First-principles data

formula  space group  theory  volume of the conventional unit cell [Å³]  number of atoms in the cell
SiIBr2  C2/m  r2SCAN+D3(BJ)  592.8  16